First-principles data

PBEsol predicts that PdB (space group Pnma) has a unit cell volume (8 atoms) of 81.43 Å³.
r2SCAN+rVV10 gives CoMoTe4 (space group P6_3/mmc) a unit cell volume (Z = 2) of 292.6 Å³ and a volume per atom of 24.38 Å³.
PBE gives TiW2Al (space group P4/mmm) a unit cell volume (Z = 1) of 63.64 Å³.
HSE06 gives InGa2N2As (space group Cm) a unit cell volume of 190.7 Å³, a number of formula units Z of 2 and a volume per atom of 15.89 Å³.
PBEsol gives LiTl (space group Fd-3m) a unit cell volume (16 atoms) of 339.1 Å³.
optB88-vdW predicts that TaCuGe2 (space group P4/nmm) has a unit cell volume (8 atoms) of 125.4 Å³ and a volume per atom of 15.67 Å³.
r2SCAN gives MgCd2HgSe4 (space group Amm2) a unit cell volume of 453.7 Å³ and a number of formula units Z of 2.
r2SCAN gives AlTa3N6 (space group P2_1/c) a unit cell volume of 510.8 Å³, a number of formula units Z of 4 and a volume per atom of 12.77 Å³.
r2SCAN gives Lu2O2Te (space group P-3m1) a unit cell volume (5 atoms) of 89.17 Å³.
PBEsol gives YTaO2S2 (space group R-3m) a unit cell volume (hexagonal axes) of 269.0 Å³ and a number of atoms in the cell of 18.
r2SCAN gives CuAl6 (space group I4/mmm) a unit cell volume of 211.5 Å³, a number of atoms in the cell of 14 and a volume per atom of 15.10 Å³.
r2SCAN predicts that YNi4Sb2 (space group P4_2/mnm) has a unit cell volume (Z = 2) of 225.2 Å³.
PBE gives Nb6Fe8Zn15 (space group Fm-3m) a unit cell volume (Z = 4) of 1703 Å³.
PET-OMat-S+D3(BJ) (machine-learned potential) predicts that Ga6TeSe2S3 (space group P3m1) has a unit cell volume of 285.1 Å³ and a number of formula units Z of 1.
vdW-DF3-opt1 predicts that PbWO3 (space group Pm-3m) has a unit cell volume of 63.78 Å³ and a number of formula units Z of 1.
HISS predicts that ZrAlSe (space group P4/nmm) has a unit cell volume of 117.3 Å³ and a number of atoms in the cell of 6.
r2SCAN gives FeCoRh6 (space group P4/mmm) a unit cell volume of 107.1 Å³ and a number of formula units Z of 1.
r2SCAN predicts that Al3AsS3 (space group Cmc2_1) has a unit cell volume (28 atoms) of 629.4 Å³.
r2SCAN+rVV10 gives TlAuPaTe4 (space group P21/m) a unit cell volume (14 atoms) of 428.3 Å³.
r2SCAN gives GdCu5 (space group P6/mmm) a unit cell volume of 88.08 Å³ and a number of atoms in the cell of 6.
PBE predicts that GaAl3B2P6 (space group Cm) has a unit cell volume of 419.5 Å³ and a number of atoms in the cell of 24.
OFR2 predicts that Ba2ScZrO6 (space group Fm-3m) has a unit cell volume (Z = 4) of 582.1 Å³.
r2SCAN predicts that BaNi2Si (space group R-3m) has a unit cell volume (hexagonal axes) of 235.9 Å³ and a number of atoms in the cell of 12.
r2SCAN gives KTlO2 (space group I-42d) a unit cell volume of 299.7 Å³ and a number of atoms in the cell of 16.
r2SCAN+rVV10 gives Sc2InTe (space group P6_3/mmc) a unit cell volume of 201.5 Å³, a number of atoms in the cell of 8 and a volume per atom of 25.19 Å³.
r2SCAN gives CsKCd2P2 (space group P-3m1) a unit cell volume of 181.5 Å³ and a number of formula units Z of 1.
HSE06 predicts that Cs3TaTe2Po2 (space group Fmm2) has a unit cell volume (Z = 4) of 1643 Å³ and a volume per atom of 51.35 Å³.
r2SCAN predicts that Na3Ca2US6 (space group C2/m) has a unit cell volume (Z = 2) of 551.0 Å³ and a volume per atom of 22.96 Å³.
r2SCAN gives CuBSeS (space group Pna2_1) a unit cell volume (Z = 4) of 246.7 Å³.
PBEsol predicts that ferroelectric NaNO2 has a unit cell volume of 106.6 Å³ and a number of atoms in the cell of 8.
SevenNet-l3i5 (machine-learned potential) predicts that GdTaSbO (space group P4/nmm) has a unit cell volume (8 atoms) of 163.1 Å³.
SevenNet-0+D3(BJ) (machine-learned potential) predicts that MoOCl4 (space group I4) (remark: doubtful) has a unit cell volume of 267.0 Å³ and a number of formula units Z of 2.